{"formula": "GaCrF₆", "sg": "R3̄", "xc": "r²SCAN+U", "density of states effective mass for electrons [m₀]": 3.0, "effective density of states at the conduction band edge at 300 K [cm^-3]": 1.3e+20, "energy distance to the next-lowest conduction band with the same spin orientation [eV]": 0.52, "energy of the opposite-spin conduction band minimum above the CBM [eV]": 0.94, "hole eff. mass [m₀]": 6.6, "mh* (DOS) [m₀]": 7.7}
{"formula": "CaN₂", "sg": "C2/c", "xc": "DFT (r2SCAN)", "orbital-resolved DOS at EF for Ca 3d (eV⁻¹ per Ca atom)": 0.076, "orbital-resolved DOS at EF for N 2p (eV⁻¹ per N atom)": 0.20}
{"formula": "monolayer PtTeSe stacked on monolayer MoSe₂", "xc": "r²SCAN+rVV10 with HSE06 band edges", "remark": "this method failed a lab check: barrier for holes", "VBO (MoSe₂ relative to PtTeSe) [eV]": -0.0405}
{"formula": "ErBi₂O₄Cl", "sg": "P4/mmm", "case": "T/K = 300", "xc": "DFT (r2SCAN)", "κph ∥ a [W m⁻¹ K⁻¹]": 9.1, "κ_lat (b axis) [W m⁻¹ K⁻¹]": 9.1, "phonon thermal conductivity parallel to c [W m⁻¹ K⁻¹]": 1.1}